Calculated properties

Task: estimate the r2SCAN result for Mo2CrMn5B2 (P4/mbm).
Answer: local magnetic moment on Mo -0.05 Bohr magnetons

Q: What does r²SCAN+U give for SrPuO2(SeO3)2 (P-1, #2)?
A: The local magnetic moment on Pu is 1.65 Bohr magnetons.